Crystal & Space group & System & Functional & Remark & Result \\
\hline
orthorhombic S3Se2TeZn6 & C222 & neutral missing S atom (VS) (site 1 of 2), 24-atom supercell, referenced to the pure elements & hybrid DFT (HSE06) & - & ΔEf 3.82 eV \\
cubic CuF6NaRb2 & Fm-3m & Cd at the Cu position (CdCu), 1 in every 4 substituted & DFT (PBEsol) & doubtful: the moment doesn't fit the electron count, so bands are partly filled on this k-mesh & calculated largest Eg near the Fermi energy 4.552 eV; calculated E_gap (HOMO-LUMO) 0.000 eV \\
cubic In5S8Zn & F-43m & - & DFT (r2SCAN) & - & energy of the highest-frequency phonon mode 41 meV \\
orthorhombic CuGdKS3 & Cmcm & - & DFT (r2SCAN) & - & cell volume per atom 24.2 A^3/atom \\
rhombohedral Ac2MnNiO6 & R-3 & - & r2SCAN+U fit to orders & - & magnon bandwidth from energy mapping 239 meV; paramagnetic Curie temperature θp by total-energy mapping of magnetic orders 461 K; mean-field Curie temperature from energy mapping 497 K; Dsw (energy-mapping method) 191 meV Å² \\
monoclinic FeNa2O4Pd & P2/m & - & r2SCAN+U & - & ħω_p 0.41 eV; root-mean-square Fermi velocity 1.37 ×10⁵ m/s; ρ0λ product 444 ×10⁻¹⁶ Ω m²; minimum unscreened plasma frequency 0.22 eV; highest plasma frequency ωp in any direction 0.49 eV; best-axis ρλ 328 ×10⁻¹⁶ Ω m² \\
trigonal AlPO4(10-10)/orthorhombic BiNbO4(010) interface & - & - & r2SCAN+rVV10 & - & interface separation energy 0.155 J m-2; minimum interfacial distance 2.84 Å; interfacial dipole shift 0.0772 eV \\
orthorhombic TaW2 & Cmme & - & DFT (r2SCAN) & - & cell volume per atom 16.5 A^3/atom \\
orthorhombic P4PdSr3 & Immm & Ba at the Sr position (BaSr) (8-fold site), 1 in every 12 substituted & hybrid DFT (HSE06) & - & density of states within about 0.4 eV of the Fermi energy 0.113 states/eV per atom \\
tetragonal CuOPbTe & P4/nmm & - & DFT (r2SCAN) & - & density ρ 7.70 g/cm3; energy relative to competing phases 14 meV/atom; cohesive energy (E_coh) 3.62 eV atom⁻¹; Fermi-level density of states 0.32 per eV per atom \\
orthorhombic AsCSc3 & Cmcm & - & BEEF-vdW & - & cell volume per atom 17.4 A^3/atom \\
hexagonal AlNSiZr & P6_3mc & - & hybrid DFT (HSE06) & - & density of states within about 0.2 eV of the Fermi energy 0.467 states/eV per atom \\
hexagonal Sn6Ta6Y & P6/mmm & - & DFT (r2SCAN) & - & absorptive part of the interband relative permittivity at 0.5 eV 56; absorptive part of the interband relative permittivity at 0.75 eV 52; absorptive part of the interband relative permittivity at 1 eV 39; absorptive part of the interband relative permittivity at 1.25 eV 31; absorptive part of the interband relative permittivity at 1.5 eV 31; absorptive part of the interband relative permittivity at 2 eV 19 \\
cubic NSSn2Sr6 & Fm-3m & - & r2SCAN+rVV10 & - & wavelength of the dip in R(λ) 460 nm; reflectivity at the bottom of the spectral dip 30 % \\
LiGaMo2O8 & P-1 & holes & HSE06 with spin–orbit coupling & The holes are so heavy that they may hop rather than move in bands, which the calculation assumes & Seebeck coefficient S at T = 600 K and doping concentration 1e+18 cm⁻³ 831 μV/K; Seebeck coefficient S at T = 600 K and doping concentration 1e+19 cm⁻³ 633 μV/K; Seebeck coefficient S at T = 600 K and doping concentration 1e+20 cm⁻³ 435 μV/K; Seebeck coefficient S at T = 600 K and doping concentration 1e+21 cm⁻³ 240 μV/K \\
RhPd3Si2 & Pmc21 & - & DFT (r2SCAN) & - & bulk elastic modulus 194 GPa \\
cementite-type CCo3 & - & paired C-on-Co and Co-on-C antisites, charge: 0 & DFT (r2SCAN) & ends as another defect, in which an exchanged atom lies far from the site that it was given & site-exchange energy for two neighboring atoms 4.47 eV \\
Mg2RhAl3 & R-3m & - & PET-MAD-S 1.6 (machine-learned potential) & - & elastic stiffness constant C44 66.27 GPa; polycrystalline Poisson's ratio ν (Hill average) 0.209; longitudinal sound velocity vl (polycrystalline) 6.659 km/s; speed of sound (shear waves, polycrystal) 4.040 km/s; θD from the mean sound velocity 520.1 K \\
trigonal RuTa2 & P-3m1 & - & DFT (r2SCAN) & - & bulk elastic modulus 250 GPa \\
monoclinic CuIn5Te8 & C2 & - & r2SCAN+rVV10 & - & energy above the convex hull 0.0 meV/atom; cohesive energy (E_coh) 3.07 eV atom⁻¹; density ρ 5.79 g/cm3; ΔEf with SOC -0.398 eV atom⁻¹ \\
Pr(OH)3 & P63/m & holes & hybrid DFT (HSE06) & - & Seebeck coefficient S at T = 600 K and doping concentration 1e+18 cm⁻³ 645 μV/K; Seebeck coefficient S at T = 600 K and doping concentration 1e+19 cm⁻³ 448 μV/K; Seebeck coefficient S at T = 600 K and doping concentration 1e+20 cm⁻³ 257 μV/K; Seebeck coefficient S at T = 600 K and doping concentration 1e+21 cm⁻³ 115 μV/K \\
trigonal CaCl9Cs3Sr2 & P-3m1 & - & r2SCAN+rVV10 & - & calculated lowest direct bandgap 5.95 eV \\
monoclinic CSi7 & Pm & +2% equibiaxial strain in (100) & DFT (r2SCAN) & - & maximum distance from Si to its first-shell neighbors 2.484 Å; lattice strain perpendicular to the (100) planes -0.509 % \\
orthorhombic Ba2GaTe5Y & Cmc2_1 & Si at the Ga position (SiGa), at the chemical potential limit most favorable to the defect & r2SCAN+rVV10 with HSE06 band edges & further charges may be stable & formation energy E_f of the defect with charge +1 for a Fermi level at the top of the valence band -0.14 eV; formation energy E_f of the defect with charge 0 for a Fermi level at the top of the valence band 0.54 eV \\
Li3Ca2SbO6 & C2/m & - & DFT (r2SCAN) & - & formation energy per atom -2.40 eV atom⁻¹ \\
monoclinic AcCeNa2Se4 & P2/m & - & r2SCAN+rVV10 & - & energy above the convex hull 6 meV/atom; cohesive energy (E_coh) 4.63 eV atom⁻¹; density ρ 5.27 g/cm3; ΔEf with SOC -1.966 eV atom⁻¹ \\
Cs4TlI5 & I4 & - & r2SCAN+rVV10 shifted to the HSE06 gap & - & optical absorption edge at 1 μm⁻¹ (direct transitions only) 4.30 eV; calculated absorption edge offset above Eg 0.01 eV; optical absorption edge at 10 μm⁻¹ (direct transitions only) 4.30 eV; α_dir(589 nm) 0.00 per μm; ideal solar conversion efficiency of a 0.5 micron thick PV cell without phonon-assisted absorption 0.0 % \\
α-HIO3 & - & - & r2SCAN+rVV10 and r2SCAN & - & dimensionless Fröhlich coupling strength for electrons 3.10; e⁻ polaron binding energy 188 meV; m*_pol (electron) 3.7 m₀; hole polaron coupling constant (Froehlich alpha) 3.37; h⁺ polaron binding energy 205 meV; polaronic hole mass 5.0 m₀ \\
RbPbVS4 & P21/m & - & r2SCAN+rVV10 & - & 4p orbital population per Rb atom (occupied states) 6.0; band center ε_4p − E_VBM of occupied Rb states -9.83 eV; 6s orbital population per Pb atom (occupied states) 1.9; band center ε_6s − E_VBM of occupied Pb states -6.40 eV; 6p orbital population per Pb atom (occupied states) 1.4; 3d orbital population per V atom (occupied states) 3.7 \\
tetragonal La4N5Nb & I4 & - & DFT (r2SCAN) & - & absorptive part of the interband relative permittivity at 0.5 eV 33; absorptive part of the interband relative permittivity at 0.75 eV 11; absorptive part of the interband relative permittivity at 1 eV 7.2; absorptive part of the interband relative permittivity at 1.25 eV 5.1; absorptive part of the interband relative permittivity at 1.5 eV 4.1; absorptive part of the interband relative permittivity at 2 eV 1.7 \\
PtAu4Zn5 & P4/mmm & - & DFT (r2SCAN) & - & Pt–Zn nearest-neighbor distance 2.64 Å; Au–Zn nearest-neighbor distance 2.73 Å \\
triclinic Al4NiTi & P-1 & - & DFT (r2SCAN) & - & formation energy per atom -0.35 eV atom⁻¹ \\